Calculated properties

formula; symmetry; functional; unit cell volume [Å³]; number of formula units Z
Nb2AsP; Imm2, no. 44; SevenNet-0 (machine-learned potential); 137.3; 2